Simulation summary

formula & symmetry & case & functional & result \\
\hline
trigonal BaPtBiO$_{6}$ & P312, trigonal & H$_{\mathrm{i}}^{0}$, 27-atom cell, from the pure elements & PBEsol & defect formation energy -1.64 eV \\
monoclinic Li$_{2}$TmScSe$_{4}$ & P2/m, monoclinic & - & r²SCAN & electrons per atom (filled shells, Tm 5d) 1.9; electrons per atom (filled shells, Sc 3d) 1.6; electrons per atom (filled shells, Se 4p) 4.9; band centre from the valence band top (filled shells, Se 4p) -2.06 eV \\
rhombohedral RbCrF$_{6}$ & R$\bar{3}$, rhombohedral & - & r2SCAN+U shifted to the HSE06 gap & refractive index at 589 nm (across c) 1.71; refractive index at 589 nm (along c) 1.72 \\
Ba2Sb7I & P213 & (110) surface & r²SCAN & surface energy 0.21 J/m² \\
tetragonal Ca$_{2}$Zn$_{4}$Ge$_{3}$Si & P$\bar{4}$m2, tetragonal & - & r²SCAN & electrons per atom (filled shells, Si 3p) 3.4; band centre from the Fermi level (filled shells, Si 3p) -3.57 eV \\
pyrochlore Hg$_{2}$Mn$_{2}$SF$_{6}$ & - & - & r2SCAN+U & field gradient's asymmetry (F) 0.63 \\
monoclinic Ba$_{3}$InGa$_{2}$O$_{8}$ & C2/m, monoclinic & - & r²SCAN & theoretical least direct gap 1.28 eV \\
La2CuFeO6 & R-3 & - & r2SCAN+U & site moments (Cu) -0.90 μB; site moments (Fe) 3.76 μB; site moments (O) -0.04 μB \\
orthorhombic Ca$_{2}$SnN & Cmcm, orthorhombic & - & r²SCAN & nearest neighbours (Ca–N) 2.37 Å; nearest neighbours (Sn–Sn) 2.98 Å \\
tetragonal ZrFe$_{4}$Ga$_{8}$ & I4/mmm, tetragonal & - & r²SCAN & field gradient Vzz (Zr) 2.30 ×10²¹ V/m²; field gradient's asymmetry (Zr) 0.55; quadrupole coupling size (Zr) 9.78 MHz; highest NQR line (Zr) 2.78 MHz; field gradient Vzz (Fe) -2.31 ×10²¹ V/m²; field gradient's asymmetry (Fe) 0.98 \\
Nb7Zn6 & R-3m & - & r²SCAN & interband ε2 (0.5 eV) 97; interband ε2 (0.75 eV) 64; interband ε2 (1 eV) 55; interband ε2 (1.25 eV) 45; interband ε2 (1.5 eV) 36; interband ε2 (2 eV) 28 \\
CuPt-ordered In$_{2}$AsP & - & v$_{\mathrm{As}}$ & r2SCAN+rVV10 with HSE06 band edges & unpaired electrons (charge +1) 0.00; unpaired electrons (charge 0) 1; unpaired electrons (charge -1) 0.00 \\